compound, symmetry, case, functional, remark, result
A-type La2O3, -, Hf_La–H_i center, HSE06, a level of Hf_La–H_i(-1) may be missing, net spin moment (charge -1) 1 μB
c-In2O3, -, H_i center, HSE06, -, net spin moment (charge +1) 0 μB
HfSiO4, I41/amd, Si on Hf's site next to Ti on Hf's site, HSE06, the host may rearrange around Si_Hf–Ti_Hf(+2), net spin moment (charge +2) 2 μB
diamond cubic Si, -, Bi_Si–S_Si center, HSE06, -, net spin moment (charge +1) 0 μB; net spin moment (charge 0) 1 μB
ZrSiO4, I41/amd, La_Zr–Y_Zr center, HSE06, -, net spin moment (charge 0) 2 μB; net spin moment (charge -1) 1 μB; net spin moment (charge -2) 0 μB
α-GaN, -, Li_Ga–P_N center, HSE06, Li_Ga–P_N(+4) can rearrange into a lower defect; Li_Ga–P_N(+4) has rearranged away from the named sites; Li_Ga–P_N can rearrange into a lower defect, net spin moment (charge +4) 0 μB
4H-SiC, P63mc, O on C's site next to S on C's site, HSE06, O_C–S_C(+4) may not be converged, net spin moment (charge +4) 0 μB
α-quartz GeO2, P3121, interstitial H, HSE06, the host may rearrange around H_i(-1), net spin moment (charge -1) 0 μB
HfZrO4, Pc, "vacancy of Hf next to interstitial H, an ordered alloy", HSE06, v_Hf–H_i(-5) may not be converged, net spin moment (charge -5) 0 μB
zinc-blende SiGe, F-43m, "vacancy of Ge next to interstitial H, an ordered alloy", HSE06, v_Ge–H_i(0) can rearrange into a lower defect, net spin moment (charge 0) 1 μB
wurtzite ZnO, P63mc, Cl_O–Li_Zn center, HSE06, -, net spin moment (charge 0) 0 μB
monoclinic HfO2, -, Ca_Hf–In_Hf center, HSE06, -, net spin moment (charge -3) 0 μB
α-quartz SiO2, P3221, C_Si–Va_Si center, HSE06, C_Si–v_Si(-3) may not be converged; C_Si–v_Si can rearrange into a lower defect, net spin moment (charge -3) 1 μB
bixbyite Y2O3, -, F_O–Va_Y center, HSE06, -, net spin moment (charge -2) 0 μB
ZnTe (zinc telluride), F-43m, Va_Te–H_i center, HSE06, v_Te–H_i can rearrange into a lower defect, net spin moment (charge +1) 0 μB
monoclinic ZrO2, P21/c, Cl on O's site next to Y on Zr's site, HSE06, -, net spin moment (charge +4) 0 μB; net spin moment (charge 0) 0 μB; net spin moment (charge -1) 1 μB
ZB GaAs, -, B_Ga–Ga_As center, HSE06, B_Ga–Ga_As(-2) can rearrange into a lower defect; B_Ga–Ga_As can rearrange into a lower defect, net spin moment (charge -2) 0 μB
zinc-blende CdTe, F-43m, Cl_Te–Va_Cd center, HSE06, -, net spin moment (charge +1) 0 μB; net spin moment (charge -1) 0 μB
alpha-Al2O3, R-3c, C_Al–Hf_Al center, HSE06, C_Al–Hf_Al(-2) has rearranged away from the named sites, net spin moment (charge -2) 0 μB
cubic BAs, F-43m, vacancy of As next to a vacancy of B, HSE06, v_As–v_B can rearrange into a lower defect, net spin moment (charge +1) 3 μB; net spin moment (charge 0) 2 μB; net spin moment (charge -3) 1 μB
diamond (C), -, Mg_C–Va_C center, HSE06, Mg_C–v_C(-3) may not be converged, net spin moment (charge -3) 1 μB
cubic Sc2O3, Ia-3, F_O–Va_Sc center, HSE06, the host may rearrange around F_O–v_Sc(+2), net spin moment (charge +2) 2 μB
zinc-blende AlAs, F-43m, O_As–Te_As center, HSE06, the host may rearrange around O_As–Te_As(0), net spin moment (charge 0) 0 μB